1. Ni13Pd2 (P-1): r²SCAN, harmonic ratio of the lowest phonon gap's upper edge to its lower (1 if there is no gap) by r2SCAN 1, zero-point energy by r2SCAN 34.1 meV per atom, vibrational entropy at 298 K by r2SCAN 470 J/(mol K)
2. Ag2CuSbTe4 (#121), element: Te: r²SCAN+rVV10, harmonic ratio of the lowest phonon gap's upper edge to its lower (1 if there is no gap) by r2SCAN 1, zero-point energy by r2SCAN 19.1 meV per atom, vibrational entropy at 298 K by r2SCAN 380.0 J/(mol K), mean frequency of Te's vibrations by r2SCAN 102 cm⁻¹, mean force constant of Te by r2SCAN 97 N/m, root-mean-square displacement of Te along one axis at 0 K by r2SCAN 0.0448 Å